Simulation summary

compound  space group  theory  reflectance trough wavelength [nm]  reflectivity at the dip [%]
HoAlGe  Cmcm  DFT (r2SCAN)  520  51
Ho3Cu4Ge4  Immm  DFT (r2SCAN)  530  43
CuIn2  C2/c  DFT (r2SCAN)  690  77
ZrCoNiAl  F-43m  DFT (r2SCAN)  460  38
Y2MgSb4  P-4m2  r2SCAN+rVV10  700  39
Ca8Au2N3  C2/m  DFT (r2SCAN)  670  12
CrRh4  I4/mmm  DFT (r2SCAN)  440  70
La3MgAl2O9  P-3m1  DFT (r2SCAN)  750  3
ordered CaIn1.5Ga0.5  Pmm2  DFT (r2SCAN)  430  51
MgPdPt4As  P4/mmm  DFT (r2SCAN)  660  59
CaMgBi2  I4/mmm  r2SCAN+rVV10  700  27
TaWGe  P-62m  DFT (r2SCAN)  420  49
CaHfBi2  R3m  r2SCAN+rVV10  600  36
Hf2FeRh  P4/mmm  DFT (r2SCAN)  500  43
LaTiGe  I4/mmm  DFT (r2SCAN)  490  41
LaPd6Zn  P4/mmm  DFT (r2SCAN)  530  48